First-principles data

Crystal	Space group	System	Theory	Remark	Result
monoclinic K<sub>4</sub>Ba<sub>8</sub>SbAs<sub>3</sub>O<sub>4</sub>(001)	No. 6	-	HSE06, as a correction to r2SCAN+rVV10	-	surface ionisation energy by HSE06 at the most stable face 1.97 eV; surface electron affinity by HSE06 0.30 eV
Li3O	P21/m	-	r2SCAN	-	net moment 0.00 μB per atom
cubic ordered Cd<sub>0.25</sub>Zn<sub>0.75</sub>S	No. 215	-	r2SCAN	signs depend on the cell's orientation	Pockels coefficient (r41) -2.18 pm/V
orthorhombic KAu<sub>3</sub>Sn<sub>3</sub>(121)	No. 59	-	the study of adsorption in HSE06+D4 (starting from r2SCAN's structures)	-	adsorption energy of H by HSE06+D4 -0.17 eV
orthorhombic VRh(110)	No. 65	V-terminated, with Rh beneath	r2SCAN	-	tensile surface stress averaged over directions 2.2 N/m
hexagonal potassium pyrophosphate	No. 194	-	r2SCAN	-	mean electron mass 0.63 electron masses
tetragonal K<sub>4</sub>U<sub>3</sub>MoO<sub>12</sub>	No. 139	-	r2SCAN+U	-	sizes of spin moments (with spin-orbit coupling, Mo) 1.78 μB; net spin moment (with spin-orbit coupling) 3.93 μB per formula unit
tetragonal GdCdSn<sub>2</sub>	No. 123	-	r2SCAN	-	reflectance (450 nm) 60 %; reflectance (550 nm) 63 %; reflectance (633 nm) 65 %; reflectance (650 nm) 66 %